First-principles data

1. ReB2-type ruthenium diboride, uniaxially strained by +2% along [0001]: PBEsol (remark: doubtful) strain-induced change in total energy 8.179 meV/atom
2. manganese metatitanate-I: HSE06 cell length a 5.121 angstrom, c-axis lattice parameter 14.295 angstrom [observed: a = 5.126 Å (ilmenite)]
3. Bi12GaO20 in I23: r2SCAN avg. Bader charge (Bi) 1.90 e, avg. Bader charge (Ga) 1.87 e, avg. Bader charge (O) -1.24 e
4. cubic ScTiFe<sub>4</sub> in F-43m, cubic: r2SCAN + spin-orbit coupling scandium orbital moment m<sub>orb</sub> for S ∥ a -0.002 μ_B, titanium orbital moment m<sub>orb</sub> for S ∥ a -0.018 μ_B, iron orbital moment m<sub>orb</sub> for S ∥ a 0.033 μ_B
5. monoclinic Bi<sub>2</sub>ZnTiO<sub>6</sub> (bismuth zinc titanate) in Cm, monoclinic: r2SCAN+D4 shear modulus 21 GPa, Young modulus 51 GPa
6. As<sub>43</sub>S<sub>57</sub> glass: r2SCAN+rVV10 (remark: a learned potential made the glass) volumetric mass density 3.12 g/cc
7. PtBr3I in C2/m: r2SCAN+D3(BJ) (remark: doubtful) orientationally averaged electronic relative permittivity ε<sub>r</sub>,∞ 10.29, static refractive index n(0) averaged over directions 3.208
8. Sc2Mg in P-3m1: r2SCAN Sc 3d PDOS at E<sub>F</sub> (states/eV/Sc atom) 0.66
9. triclinic C<sub>11</sub>H<sub>12</sub>FIN<sub>4</sub>O<sub>3</sub> in P1, triclinic: LDA hole effective mass (harmonic mean over directions) 2.403 m₀
10. monoclinic KTlZnI<sub>4</sub> in P2<sub>1</sub>/m, monoclinic: r2SCAN+rVV10 avg. Bader charge (K) 0.84 e, avg. Bader charge (Tl) 0.65 e, avg. Bader charge (Zn) 0.79 e, avg. Bader charge (I) -0.57 e
11. RbNaSO4 in P31c: r2SCAN energy above the convex hull 24 meV/atom, atomization energy per atom 4.29 eV per atom, crystal density 2.84 g/cc
12. triclinic C<sub>12</sub>H<sub>6</sub>N<sub>2</sub>S<sub>3</sub> in P-1, triclinic: HSE06 calculated minimum direct band gap 2.70 eV, calculated band gap including spin-orbit coupling 2.69 eV
13. hexagonal Ca<sub>2</sub>Mg<sub>6</sub>In<sub>3</sub> in P-62m, hexagonal: r2SCAN E<sub>f</sub> -0.18 eV per atom
14. Ca3UN4 in I4/mmm: Meep, on r2SCAN with the gap of HSE06 flat-lens zone efficiency η under 532 nm illumination 70.4 %
15. triclinic ZnIn<sub>2</sub>Te<sub>2</sub>S<sub>2</sub> in P1, triclinic: HSE06 + spin-orbit coupling intrinsic Seebeck coefficient at 900 K with DOS scattering -922 μV K⁻¹
16. orthorhombic copper germanium selenide in Imm2, orthorhombic, -1% equibiaxial strain in (010): PBEsol lowest zone-center optical phonon frequency (negative if imaginary) 49.36 cm-1
17. orthorhombic Lu<sub>2</sub>O<sub>2</sub>(CO<sub>3</sub>) (lutetium dioxycarbonate) in Cmcm, orthorhombic: r2SCAN + spin-orbit coupling r2SCAN band gap with spin-orbit coupling 4.94 eV
18. monoclinic Ti<sub>8</sub>Ir<sub>2</sub>Ga in C2/m, monoclinic: r2SCAN ρλ along the worst axis 47.0 ×10⁻¹⁶ Ω m²
19. orthorhombic Sc<sub>2</sub>Ni<sub>3</sub>Si<sub>4</sub> in Cmce, orthorhombic: r2SCAN scandium 3d occupation number per atom 2.1, mean energy of the filled scandium 3d states measured from the Fermi level -2.45 eV, nickel 3d occupation number per atom 8.9, mean energy of the filled nickel 3d states measured from the Fermi level -2.72 eV, silicon 3p occupation number per atom 3.0, mean energy of the filled silicon 3p states measured from the Fermi level -4.16 eV
20. CaLa4Te5 in I4/m: r2SCAN+rVV10 mean energy of the filled tellurium 5p states measured from the Fermi level -3.97 eV
21. rhombohedral BaMg(SO<sub>4</sub>)<sub>2</sub> in R-3, rhombohedral, T/K = 600: r2SCAN median free path of the heat carriers 5.9 nm, median heat-carrier speed 2.5 km/s, median lifetime of the phonons responsible for heat conduction 2.2 ps
22. (1 0 1)-oriented tetragonal TbMgSn surface in I4/mmm, tetragonal, top layer Tb, then Sn: r2SCAN work function Φ 2.86 eV
23. Ca2PtSe in P4/mmm: RPA@r2SCAN E<sub>f</sub> -1.44 eV per atom
24. trigonal Ta<sub>3</sub>Co<sub>8</sub>Al in P3m1, trigonal: r2SCAN tantalum 5d occupation number per atom 4.2, mean energy of the filled tantalum 5d states measured from the Fermi level -2.66 eV, cobalt 3d occupation number per atom 7.8, mean energy of the filled cobalt 3d states measured from the Fermi level -2.80 eV, aluminum 3p occupation number per atom 2.6, mean energy of the filled aluminum 3p states measured from the Fermi level -4.04 eV
25. rhombohedral Ti<sub>4</sub>Ru<sub>3</sub> in R-3, rhombohedral: r2SCAN crystal density 7.994 g/cc, avg. NN distance r<sub>NN</sub> 2.641 angstrom, cell length a 11.57 angstrom, c-axis lattice parameter 5.317 angstrom, Ru–neighbour distance averaged over the 8 closest atoms 2.667 angstrom
26. monoclinic ScVO<sub>4</sub> (scandium orthovanadate) in P2/c, monoclinic: r2SCAN elastic stiffness constant C<sub>11</sub> 365 GPa, elastic stiffness constant C<sub>12</sub> 83.6 GPa, elastic stiffness constant C<sub>13</sub> 146 GPa, elastic stiffness constant C<sub>22</sub> 179 GPa, elastic stiffness constant C<sub>23</sub> 105 GPa, elastic stiffness constant C<sub>33</sub> 361 GPa
27. monoclinic ordered Ba<sub>0.25</sub>Sr<sub>0.75</sub> in P2/m, monoclinic: r2SCAN log-log slope of magnetic moment versus volume 0.83, bulk modulus under hydrostatic loading 10.7 GPa
28. Al10Re2Th in Cmcm: r2SCAN √⟨v_F²⟩ 2.50 10⁵ m/s, plasma frequency for light polarized along a 2.11 eV, plasma frequency for light polarized along b 2.09 eV, c-axis plasma energy ħω_p 2.50 eV
29. hexagonal V<sub>4</sub>AuGeC<sub>2</sub> in P-6m2, hexagonal: r2SCAN elastic stiffness constant C<sub>11</sub> 311 GPa, elastic stiffness constant C<sub>12</sub> 135 GPa, elastic stiffness constant C<sub>13</sub> 151 GPa, elastic stiffness constant C<sub>33</sub> 319 GPa, elastic stiffness constant C<sub>44</sub> 91.2 GPa
30. C18H26 in P-1: r2SCAN+rVV10 VB1–VB2 splitting 0.52 eV
31. NbO<sub>2</sub>(101) (I4<sub>1</sub>/a)/Si<sub>2</sub>CN<sub>4</sub>(100) (Aea2) interface: r2SCAN+rVV10 interfacial work of separation 1.46 J m-2, minimum interfacial distance 1.66 angstrom, interface dipole -1.88 eV
32. orthorhombic ordered AlGe<sub>0.75</sub>Si<sub>0.25</sub>SbO<sub>6</sub> in Pmm2, orthorhombic: G₀W₀@r2SCAN calculated G₀W₀ gap 4.88 eV